Calculated properties

r2SCAN meta-GGA gives LaCuAgGe2 in I-4m2 a density of states within about 0.2 eV of the Fermi level of 0.258 states/eV per atom, a Drude plasma energy (mean over directions) of 4.462 eV, a Drude plasma energy (in the basal plane) of 4.532 eV, a Drude plasma energy (along c) of 4.318 eV, a resistivity times mean free path, ρλ (mean over directions) of 18.70 10⁻¹⁶ Ω m² and a resistivity times mean free path, ρλ (in the basal plane) of 19.37 10⁻¹⁶ Ω m².

rVV10 gives a sheet of VPt2S4Te2 in C2/m (2 layers) a density of states within about 0.2 eV of the Fermi level of 0.242 states/eV per atom and a largest spin moment on one atom of 1.193 μB.

DFT-LDA predicts that CoTe5 in P2/m (at 3 GPa) has a density of states within about 0.2 eV of the Fermi level of 0.602 states/eV per atom.

r2SCAN meta-GGA predicts that a thin (10-10)-oriented layer of Sc3Pt2 (thickness ~12 Å, Pd replacing the outermost Pt atoms) has a density of states within about 0.2 eV of the Fermi level of 0.715 states/eV per atom.

HSE12s gives the (010) Fe9Ge surface in C2/m (7.9 Å slab) a density of states within about 0.2 eV of the Fermi level of 0.244 states/eV per atom, a spin polarisation near the Fermi level of -13.44 % and a largest spin moment on one atom of 3.377 μB.

OFR2 predicts that Sc4Ag2MgAl in R-3m ([11-20] axis strained uniaxially by +2.25%) has a density of states within about 0.2 eV of the Fermi level of 0.909 states/eV per atom.

HISS predicts that Ta2NbC2Si in I4mm has a density of states within about 0.2 eV of the Fermi level of 0.135 states/eV per atom.

DFT (PBEsol) gives Ca2MoO4 in I4/mmm a density of states within about 0.2 eV of the Fermi level of 0.377 states/eV per atom.

DFT-LDA predicts that Co2Al2Si in P-3m1 has a density of states within about 0.2 eV of the Fermi level of 0.592 states/eV per atom.

MVS gives Ta3NbW2Ag2 in Pmm2 (3 GPa) a density of states within about 0.2 eV of the Fermi level of 0.785 states/eV per atom.

HSEsol gives 2H-tantalum disulfide in P63/mmc a density of states within about 0.2 eV of the Fermi level of 0.626 states/eV per atom.

DFT-LDA predicts that Ti2Mo3WC3 in P3m1 has a density of states within about 0.2 eV of the Fermi level of 0.513 states/eV per atom.